{"compound": "MgNi3Be2", "space_group": "No. 191", "method": "r²SCAN", "crystallographic density Dx [g/cm^3]": 5.38, "energy above the convex hull of competing phases [meV atom⁻¹]": 152, "cohesive energy Ec [eV atom⁻¹]": 4.08, "N(EF) [per eV per atom]": 0.39}
{"compound": "Cs2LaBiS4", "space_group": "No. 166", "method": "r2SCAN+rVV10", "crystallographic density Dx [g/cm^3]": 4.93, "energy above the convex hull of competing phases [meV atom⁻¹]": 5, "cohesive energy Ec [eV atom⁻¹]": 4.14}